When W3As4 [#139] is calculated with r²SCAN+SOC, the energy of formation is 0.24 eV per atom.
When AlGaN2 (10-10) covered by Ti3Ir is calculated with r²SCAN with HSE06 band edges (remark: this method failed its lab check), the electron barrier is 1.64 eV and the hole barrier is 2.55 eV.
When layered perovskite Sr2IrO4 (at 300 K) is calculated with r²SCAN, the frequency below which heat is carried (50%) is 64 cm-1 and the frequency below which heat is carried (90%) is 184 cm-1.
When Ti2Mo [#12] is calculated with r²SCAN, the lattice constant a is 9.655 Å, the lattice constant b is 4.457 Å, the lattice constant c is 5.570 Å, the density is 6.496 g/cm³, the mean distance to the nearest neighbour is 2.653 Å and the β of the conventional cell is 125.2 °.
When BaSrPd [#12] is calculated with r²SCAN+rVV10, the nearest neighbours (Sr–Pd) is 3.04 Å and the nearest neighbours (Ba–Pd) is 3.11 Å.
When Bi14O20(SO4) [Cm] is calculated with r²SCAN, the volume is 16.8 Å³ per atom.
We ran r²SCAN+SOC on C17H12ClNO2 [#2] and found that its valence spin splitting is 0.00 meV, its valence spin splitting coefficient α is 0.00 eV Å, its conduction spin splitting is 0.00 meV and its conduction spin splitting coefficient α is 0.00 eV Å.
We ran HSE06 on MgHfZrIn [#47] and found that its density of states within about 0.4 eV of the Fermi level is 0.641 states/eV per atom and its energy of mixing from MgZr2In and MgHf2In in the P4/mmm structure is -7.322 meV/atom.